Formula & Symmetry & Method & Result \\
\hline
K4LaCe3S8 & R-3m & r2SCAN+rVV10 shifted to the HSE06 gap & long-wavelength refractive index 2.00; ε∞ 4.01; real refractive index (589 nm) 2.06; long-wavelength refractive-index anisotropy 0.104; optical anisotropy Δn (589 nm) 0.122; Abbe number 22 \\
C7H7NO4 & #33 & r2SCAN+rVV10 shifted to the HSE06 gap & long-wavelength refractive index 1.79; ε∞ 3.22; real refractive index (589 nm) 1.87; long-wavelength refractive-index anisotropy 0.307; optical anisotropy Δn (589 nm) 0.346; Abbe number 12 \\
Cl5CsSn2 & #140 & r2SCAN+rVV10 shifted to the HSE06 gap & long-wavelength refractive index 2.01; ε∞ 4.05; real refractive index (589 nm) 2.09; long-wavelength refractive-index anisotropy 0.064; optical anisotropy Δn (589 nm) 0.091; Abbe number 17 \\
H13LiMg4Os2 & #194 & r2SCAN shifted to the HSE06 gap & long-wavelength refractive index 2.07; ε∞ 4.28; real refractive index (589 nm) 2.11; long-wavelength refractive-index anisotropy 0.049; optical anisotropy Δn (589 nm) 0.055; Abbe number 33 \\
CaMg7Si8O24 & P1 & r2SCAN shifted to the HSE06 gap & long-wavelength refractive index 1.63; ε∞ 2.65; real refractive index (589 nm) 1.64; long-wavelength refractive-index anisotropy 0.016; optical anisotropy Δn (589 nm) 0.016; Abbe number 79 \\
Cs2UBr5F & Cm & r2SCAN+U shifted to the HSE06 gap & long-wavelength refractive index 1.70; ε∞ 2.90; real refractive index (589 nm) 1.73; long-wavelength refractive-index anisotropy 0.022; optical anisotropy Δn (589 nm) 0.023; Abbe number 31 \\
CrN6Th3 & #36 & r2SCAN shifted to the HSE06 gap & long-wavelength refractive index 2.76; ε∞ 7.62; real refractive index (589 nm) 3.00; long-wavelength refractive-index anisotropy 0.122; optical anisotropy Δn (589 nm) 0.170; photon energy hν at the 1 per micron onset of direct absorption 2.71 eV \\
CuH2Rb & #70 & r2SCAN shifted to the HSE06 gap & long-wavelength refractive index 1.96; ε∞ 3.84; real refractive index (589 nm) 2.11; long-wavelength refractive-index anisotropy 0.292; optical anisotropy Δn (589 nm) 0.476; photon energy hν at the 1 per micron onset of direct absorption 2.53 eV \\
MnNbO6Ta & #18 & r2SCAN+U shifted to the HSE06 gap & long-wavelength refractive index 2.19; ε∞ 4.81; real refractive index (589 nm) 2.27; long-wavelength refractive-index anisotropy 0.069; optical anisotropy Δn (589 nm) 0.082; Abbe number 21 \\
I4MgPb & #12 & r2SCAN shifted to the HSE06 gap + SOC & long-wavelength refractive index 2.34; ε∞ 5.47; real refractive index (589 nm) 2.55; long-wavelength refractive-index anisotropy 0.154; optical anisotropy Δn (589 nm) 0.209; photon energy hν at the 1 per micron onset of direct absorption 2.72 eV \\
O7Sc2Ti2 & #12 & r2SCAN shifted to the HSE06 gap & long-wavelength refractive index 1.99; ε∞ 3.96; real refractive index (589 nm) 2.04; long-wavelength refractive-index anisotropy 0.064; optical anisotropy Δn (589 nm) 0.071; Abbe number 31 \\
hexagonal BaO3Tc & - & r2SCAN shifted to the HSE06 gap & long-wavelength refractive index 2.50; ε∞ 6.25; real refractive index (589 nm) 2.71; long-wavelength refractive-index anisotropy 0.155; optical anisotropy Δn (589 nm) 0.209; Abbe number 7.1 \\
Cl6Cs2KY & #14 & r2SCAN+rVV10 shifted to the HSE06 gap & long-wavelength refractive index 1.63; ε∞ 2.65; real refractive index (589 nm) 1.65; long-wavelength refractive-index anisotropy 0.003; optical anisotropy Δn (589 nm) 0.003; Abbe number 46 \\
Ag2Cu2O6Te & #12 & r2SCAN shifted to the HSE06 gap & long-wavelength refractive index 2.14; ε∞ 4.56; real refractive index (589 nm) 2.31; long-wavelength refractive-index anisotropy 0.220; optical anisotropy Δn (589 nm) 0.348; photon energy hν at the 1 per micron onset of direct absorption 2.44 eV \\
CaTi4(AsO4)6 & R-3 & r2SCAN shifted to the HSE06 gap & long-wavelength refractive index 1.86; ε∞ 3.46; real refractive index (589 nm) 1.90; long-wavelength refractive-index anisotropy 0.007; optical anisotropy Δn (589 nm) 0.008; Abbe number 27 \\
H2O12Si4Zn3 & #2 & r2SCAN+rVV10 shifted to the HSE06 gap & long-wavelength refractive index 1.63; ε∞ 2.66; real refractive index (589 nm) 1.64; long-wavelength refractive-index anisotropy 0.009; optical anisotropy Δn (589 nm) 0.010; Abbe number 76 \\